DFT results

tetragonal Pt1 Rh1 (space group P4/mmm) by r²SCAN => ρ_calc 17.07 g/cc, E_hull (compound itself excluded from the hull) 10 meV per atom, cohesive energy Ec 5.58 eV atom⁻¹, total DOS at the Fermi energy 1.69 per eV per atom
cubic Co1 Cu1 Hf2 (space group Fm-3m) by r²SCAN => ρ_calc 12.18 g/cc, E_hull (compound itself excluded from the hull) 56 meV per atom, cohesive energy Ec 5.58 eV atom⁻¹, total DOS at the Fermi energy 0.54 per eV per atom
orthorhombic H4 In1 Rb2 Tl1 (space group Amm2) by r²SCAN => ρ_calc 4.28 g/cc, E_hull (compound itself excluded from the hull) 23 meV per atom, cohesive energy Ec 2.08 eV atom⁻¹
monoclinic Ca2 Ni3 O8 (space group C2/m) by r2SCAN+U => ρ_calc 4.44 g/cc
Ag2CdSiPo4 (space group I-4) by r2SCAN+rVV10 => ρ_calc 7.24 g/cc, E_hull (compound itself excluded from the hull) 114 meV per atom, cohesive energy Ec 2.75 eV atom⁻¹
rhombohedral Bi2 Cs2 Ge1 Te5 (space group R3m) by r2SCAN+rVV10 => ρ_calc 6.21 g/cc, E_hull (compound itself excluded from the hull) 35 meV per atom, cohesive energy Ec 2.90 eV atom⁻¹
triclinic Al1 F1 O5 Si2 (space group P1) by r²SCAN => ρ_calc 2.80 g/cc, E_hull (compound itself excluded from the hull) 26 meV per atom, cohesive energy Ec 6.31 eV atom⁻¹
tetragonal Cd2 Cl5 Zr1 (space group I4/m) by r2SCAN+D4 => ρ_calc 3.47 g/cc, E_hull (compound itself excluded from the hull) 174 meV per atom, total DOS at the Fermi energy 0.07 per eV per atom
marcasite-type CoTe₂ by r2SCAN+rVV10 => ρ_calc 7.90 g/cc, E_hull (compound itself excluded from the hull) -39 meV per atom, cohesive energy Ec 3.53 eV atom⁻¹, total DOS at the Fermi energy 0.26 per eV per atom; vs lab value: density 8 g/cm³ (marcasite, from X-ray cell), cohesive energy 3.1 eV per atom (marcasite, atomization enthalpy at 298 K, emf cell)
LuSc2Hf6 (space group Cm) by r²SCAN => ρ_calc 10.60 g/cc, E_hull (compound itself excluded from the hull) 33 meV per atom, cohesive energy Ec 5.59 eV atom⁻¹, total DOS at the Fermi energy 0.82 per eV per atom
tetragonal La1 Sb1 Th1 (space group P4/nmm) by r2SCAN+rVV10 => ρ_calc 8.46 g/cc, cohesive energy Ec 5.34 eV atom⁻¹, total DOS at the Fermi energy 1.025 per eV per atom
rhombohedral Mn7 O12 Te1 (space group R-3) by r²SCAN => ρ_calc 5.25 g/cc, E_hull (compound itself excluded from the hull) 90 meV per atom, cohesive energy Ec 4.80 eV atom⁻¹, total DOS at the Fermi energy 0.20 per eV per atom
Na2Ta3W6H11 (space group Imm2) by r²SCAN => ρ_calc 12.33 g/cc, cohesive energy Ec 4.64 eV atom⁻¹, total DOS at the Fermi energy 0.18 per eV per atom
monoclinic Cu1 Li1 O4 Sb1 (space group P2/c) by r²SCAN => ρ_calc 5.36 g/cc, E_hull (compound itself excluded from the hull) 91 meV per atom, cohesive energy Ec 4.22 eV atom⁻¹
PrNi2 (space group Fd-3m) by PBE => ρ_calc 8.56 g/cc, E_hull (compound itself excluded from the hull) 15 meV per atom, total DOS at the Fermi energy 0.46 per eV per atom
orthorhombic Ga1 O4 V1 (space group Cmmm) by PBE => ρ_calc 4.992 g/cc, average distance from each atom to its closest neighbor 1.895 angstrom, lattice parameter a 6.357 angstrom, b-axis length 6.704 angstrom, length of lattice vector c 2.883 angstrom, average of the 6 shortest interatomic distances from the Ga site 2.000 angstrom